KTb₂CuS₄ (potassium terbium copper sulfide) in Cmcm, orthorhombic, (011)-oriented surface, S termination above K and Tb, from the bulk band edges
functional: DFT-r2SCAN
remark: 4f levels left out
valence band maximum below the vacuum level: 4.1 eV

Mn2NiO8 in P-3, sheet, 1 layer
functional: DFT-r2SCAN
valence band maximum below the vacuum level: 8.2 eV

Bi₃PS₃(001) surface in P2₁/m, monoclinic, Bi termination above 2 S, from the bulk band edges
functional: DFT-HSE06
valence band maximum below the vacuum level: 5.2 eV

Ba4YSbO8 in Cmmm, (111) surface, ending in O over 2 Ba, from the bulk band edges
functional: DFT-r2SCAN
valence band maximum below the vacuum level: 3.8 eV

Ba3Al4O9 in P-1, (001) surface, ending in AlO over 2 O, from the bulk band edges
functional: DFT-HSE06
valence band maximum below the vacuum level: 6.3 eV

MgCdHg3S5 in R3m, (11-20) surface, 8.3 Å film
functional: HSEsol
valence band maximum below the vacuum level: 6.4 eV

Ag₃MnSc₃S₈ (silver manganese scandium sulfide) in R3̄m, rhombohedral, (011̄2)-oriented surface, AgMnScS₃ (out of AgMnScS₄) termination above S, from the bulk band edges
functional: DFT-r2SCAN
valence band maximum below the vacuum level: 5.5 eV

Ba2PdO3 in Immm, (001) surface
functional: DFT-r2SCAN
valence band maximum below the vacuum level: 2.4 eV